First-principles data

DFT (r2SCAN) gives CoRuTe4 (P21/c) a volume of the conventional unit cell of 265.0 Å³ and a number of formula units Z of 2.
SevenNet-l3i5 (machine-learned potential) predicts that Tl₃AsSe₃ (R3m, #160) has a volume of the conventional unit cell (hexagonal axes) of 665.9 Å³ and a number of formula units Z of 3.
DFT (r2SCAN) gives PdCu₄Zn₅ intermetallic (P4/mmm, #123) a volume of the unit cell (10 atoms) of 127.6 Å³.
DFT (PBEsol) predicts that Nb₃W₄Mo intermetallic (P4/mmm, #123) has a unit cell volume of 129.9 Å³ and a number of formula units Z of 1.
DFT (PBEsol) predicts that GaAl₅ intermetallic (P3̄m1, #164) has a cell volume V of 98.00 Å³ and a number of formula units Z of 1.
DFT (PBEsol) gives ZnCuSnSiAs4 (I-4) a unit-cell volume of 357.5 Å³ and a number of formula units Z of 2.
DFT (PBE) gives Sn₄Ge₃Pb₃ (Imm2, #44) a cell volume V of 694.9 Å³, a number of atoms in the cell of 20 and a volume per atom of 34.75 Å³.
MACE-MPA-0 (machine-learned potential) gives PdAg₈ intermetallic (I4/mmm, #139) a volume of the conventional unit cell of 317.7 Å³ and a number of formula units Z of 2.
PW91 gives MnPdCoPt₅ intermetallic (Pmm2, #25) a conventional cell volume of 118.9 Å³ and a number of formula units Z of 1.
DFT (r2SCAN) predicts that La₄GeSe₃ (I4/mmm, #139) has a conventional cell volume (16 atoms) of 466.9 Å³.
SevenNet-0 (machine-learned potential) predicts that In₂CuSn intermetallic (P3̄m1, #164) (remark: doubtful: it relaxed to a cell whose proportions differ from the given one's by over 8%) has a unit-cell volume (Z = 1) of 93.64 Å³ and a volume per atom of 23.41 Å³.
DFT (LDA) gives γ-TiAl (P4/mmm) a unit cell volume (2 atoms) of 30.59 Å³ and a volume per atom of 15.30 Å³.
DFT (PBEsol) gives ordered GaSb₀.₂₅As₀.₇₅ (P4̄3m, #215) a unit cell volume (8 atoms) of 193.0 Å³.
GFN1-xTB (tight binding) gives W2MoVS8 (Pmm2) a cell volume (Z = 1) of 200.2 Å³.
DFT (r2SCAN) gives Ag₂AuGa₂ intermetallic (C2/c, #15) a cell volume V (Z = 4) of 351.6 Å³ and a volume per atom of 17.58 Å³.
rigid-ion Morse (force field) predicts that ordered SrZr₀.₅Ti₀.₅O₃ (I4/m, #87) has a volume of the conventional unit cell of 262.0 Å³, a number of atoms in the cell of 20 and a volume per atom of 13.10 Å³.